## dhcp Pd
optB88-vdW results
conventional cell volume: 61.21 Å³
number of atoms in the cell: 4
volume per atom: 15.30 Å³

## tetragonal TiSe2 (P4_2/nmc, #137)
PET-OMAD-S (machine-learned potential) results
volume of the conventional unit cell: 123.3 Å³
number of formula units Z: 2

## BaSrNH (P63mc)
r²SCAN+rVV10 results
cell volume V: 167.5 Å³
number of formula units Z: 2

## monoclinic Sb6SeTe8 (Cm, #8)
PBE+D3(BJ) results
conventional cell volume: 927.8 Å³
number of formula units Z: 2

## monoclinic Mg4CoNiO6 (C2/m, #12)
MACE-MPA-0 (machine-learned potential) results
unit cell volume (Z = 2): 234.7 Å³

## cubic PdPtSi (F-43m, #216)
BLYP results
cell volume V: 199.8 Å³
number of atoms in the cell: 12

## Cs2HgClBr3 (Immm)
DFT-PBEsol results
volume of the unit cell: 522.0 Å³
number of formula units Z: 2
volume per atom: 37.29 Å³

## monoclinic Sr3AcV2O8 (C2, #5)
r²SCAN+U results
conventional cell volume (28 atoms): 381.9 Å³